Simulation summary

PBE predicts that CdZnO2 (R3m) has a unit-cell volume (hexagonal axes, 12 atoms) of 175.3 Å³.

PET-OMAD-S (machine-learned potential) predicts that NbTiGe4 (Amm2, orthorhombic) has a unit-cell volume of 191.4 Å³ and a number of atoms in the cell of 12.

r²SCAN gives LiFeI4 (I-4) (remark: not the ground state) a cell volume of 484.9 Å³ and a number of formula units Z of 2.

optPBE-vdW gives In2Pt2Mg3 (R-3m, rhombohedral) a volume of the conventional unit cell (hexagonal axes, 21 atoms) of 415.3 Å³ and a volume per atom of 19.78 Å³.

r2SCAN+D3(BJ)-ATM predicts that Hg3ZnTe4 (Pm) has a unit cell volume of 265.3 Å³, a number of formula units Z of 1 and a volume per atom of 33.16 Å³.

PBE predicts that CdGeH3F3 (Pmmm, orthorhombic) has a unit-cell volume (Z = 1) of 122.1 Å³ and a volume per atom of 15.26 Å³.

r2SCAN+rVV10 predicts that Al2Se2S (Cm, monoclinic) has a cell volume V of 436.2 Å³ and a number of formula units Z of 4.

PBE gives Zn6SSe5 (Cm, monoclinic) a unit cell volume (24 atoms) of 551.0 Å³ and a volume per atom of 22.96 Å³.

LAK gives Al6PdCa (P4/mmm, tetragonal) a unit cell volume (8 atoms) of 155.6 Å³ and a volume per atom of 19.45 Å³.

PBEsol+D3(BJ) gives CdMg2N2 (I4/mmm, tetragonal) a cell volume V of 123.8 Å³ and a number of formula units Z of 2.

PET-OMat-S (machine-learned potential) predicts that AlCu3 (I4/mmm, tetragonal) has a volume of the unit cell (Z = 2) of 98.87 Å³.

r²SCAN gives CsRh3SnS2 (R-3m) a unit cell volume (hexagonal axes, 21 atoms) of 546.8 Å³.

r2SCAN+rVV10 predicts that Ag2SiS3 (Cmc21, orthorhombic) has a unit-cell volume (24 atoms) of 501.1 Å³.

r2SCAN+rVV10 gives C24H28N4O4 (P-1, triclinic) a conventional cell volume of 510.6 Å³ and a number of formula units Z of 1.

MACE-MPA-0 (machine-learned potential) predicts that zincblende CdSe has a cell volume V (8 atoms) of 242.4 Å³.

r2SCAN+rVV10 gives BaSnSb2S6 (P21/m) a unit cell volume of 479.6 Å³ and a number of formula units Z of 2.

r2SCAN+rVV10 gives C14H12O8SZn (P2/c) a unit cell volume (72 atoms) of 691.9 Å³.

PBEsol predicts that Pt2RhCoFe8 (C2/m, monoclinic) has a unit cell volume of 294.2 Å³ and a number of formula units Z of 2.

PBEsol gives Sr2SnTiO6 (P4/mmm) a unit-cell volume (Z = 1) of 126.1 Å³.

PET-OMAD-S (machine-learned potential) gives AlPd (P213, cubic) a unit cell volume of 114.0 Å³ and a number of atoms in the cell of 8.

r2SCAN+U+rVV10 predicts that Mn2CuCl6 (C2/m, monoclinic) has a cell volume V of 372.6 Å³ and a number of atoms in the cell of 18.

r²SCAN predicts that Ra3H (P6322, hexagonal) has a conventional cell volume of 402.7 Å³, a number of atoms in the cell of 8 and a volume per atom of 50.34 Å³.

HSE06 gives BiTeO3I (Pmn21, orthorhombic) a cell volume V of 324.7 Å³, a number of atoms in the cell of 12 and a volume per atom of 27.06 Å³.

r2SCAN+rVV10 gives CsNa2Au3As2 (R-3m) a unit cell volume (hexagonal axes) of 601.2 Å³ and a number of formula units Z of 3.

PBEsol predicts that CaScSb (P4/nmm) has a cell volume of 158.0 Å³ and a number of atoms in the cell of 6.

r2SCAN+U gives Ba2CrF6 (Cmce) a unit-cell volume (Z = 4) of 565.6 Å³.

PET-OMAD-S (machine-learned potential) gives Mg3Lu4Ga (P4/mmm) a cell volume V of 188.1 Å³, a number of formula units Z of 1 and a volume per atom of 23.52 Å³.

r2SCAN+rVV10 predicts that AuKBr2 (Pnma, orthorhombic) has a volume of the unit cell (16 atoms) of 486.1 Å³.

r²SCAN gives Mn2SmGe2 (I4/mmm, tetragonal) a unit cell volume of 186.3 Å³, a number of atoms in the cell of 10 and a volume per atom of 18.63 Å³.

PBEsol gives α-quartz SiO2 (P3221) a unit cell volume (Z = 3) of 115.7 Å³.

r²SCAN gives W7Ta (Immm, orthorhombic) a volume of the conventional unit cell (Z = 2) of 258.0 Å³.

PBE gives Sc4PbSrO8 (Amm2, orthorhombic) a unit cell volume (28 atoms) of 365.6 Å³.